{"formula": "CsGdHgSe3", "sg": "Cmcm", "xc": "r²SCAN+rVV10", "Cs-projected ⟨ωph⟩ [cm⁻¹]": 56, "Gd-projected ⟨ωph⟩ [cm⁻¹]": 95, "Hg-projected ⟨ωph⟩ [cm⁻¹]": 68, "Se-projected ⟨ωph⟩ [cm⁻¹]": 132}
{"formula": "LaO12Sc4Y3", "sg": "Pm", "xc": "r2SCAN", "La-projected ⟨ωph⟩ [cm⁻¹]": 138, "Y-projected ⟨ωph⟩ [cm⁻¹]": 171, "Sc-projected ⟨ωph⟩ [cm⁻¹]": 301, "O-projected ⟨ωph⟩ [cm⁻¹]": 398}
{"formula": "boron triiodide", "sg": "P6_3/m", "xc": "r²SCAN+rVV10", "B-projected ⟨ωph⟩ [cm⁻¹]": 546, "I-projected ⟨ωph⟩ [cm⁻¹]": 76}
{"formula": "sulvanite-type copper tantalum selenide", "xc": "r2SCAN", "Cu-projected ⟨ωph⟩ [cm⁻¹]": 131, "Ta-projected ⟨ωph⟩ [cm⁻¹]": 160, "Se-projected ⟨ωph⟩ [cm⁻¹]": 165}
{"formula": "B1 yttrium nitride", "xc": "r2SCAN", "Y-projected ⟨ωph⟩ [cm⁻¹]": 187, "N-projected ⟨ωph⟩ [cm⁻¹]": 405}
{"formula": "NiO6SnTe", "sg": "P-31c", "xc": "r²SCAN+U", "Ni-projected ⟨ωph⟩ [cm⁻¹]": 247, "Sn-projected ⟨ωph⟩ [cm⁻¹]": 200, "Te-projected ⟨ωph⟩ [cm⁻¹]": 263, "O-projected ⟨ωph⟩ [cm⁻¹]": 480}
{"formula": "Ba2CrO4", "sg": "P2_1/c", "xc": "r²SCAN+U", "Ba-projected ⟨ωph⟩ [cm⁻¹]": 97, "Cr-projected ⟨ωph⟩ [cm⁻¹]": 345, "O-projected ⟨ωph⟩ [cm⁻¹]": 353}
{"formula": "sodium yttrium orthosilicate", "sg": "Pnma", "xc": "r2SCAN", "Na-projected ⟨ωph⟩ [cm⁻¹]": 207, "Y-projected ⟨ωph⟩ [cm⁻¹]": 195, "Si-projected ⟨ωph⟩ [cm⁻¹]": 584, "O-projected ⟨ωph⟩ [cm⁻¹]": 471}
{"formula": "BiLaSe3", "sg": "P2_1/m", "xc": "r²SCAN+rVV10", "La-projected ⟨ωph⟩ [cm⁻¹]": 102, "Bi-projected ⟨ωph⟩ [cm⁻¹]": 74, "Se-projected ⟨ωph⟩ [cm⁻¹]": 124}
{"formula": "yttrium dodecaboride", "sg": "Fm-3m", "xc": "r2SCAN", "Y-projected ⟨ωph⟩ [cm⁻¹]": 180, "B-projected ⟨ωph⟩ [cm⁻¹]": 663}
{"formula": "DyNaO8Pd6", "sg": "Pm-3", "xc": "r2SCAN", "Na-projected ⟨ωph⟩ [cm⁻¹]": 163, "Dy-projected ⟨ωph⟩ [cm⁻¹]": 115, "Pd-projected ⟨ωph⟩ [cm⁻¹]": 202, "O-projected ⟨ωph⟩ [cm⁻¹]": 459}
{"formula": "Hf4MnO24P6", "sg": "R-3", "xc": "r²SCAN+U", "Mn-projected ⟨ωph⟩ [cm⁻¹]": 139, "Hf-projected ⟨ωph⟩ [cm⁻¹]": 165, "P-projected ⟨ωph⟩ [cm⁻¹]": 662, "O-projected ⟨ωph⟩ [cm⁻¹]": 510}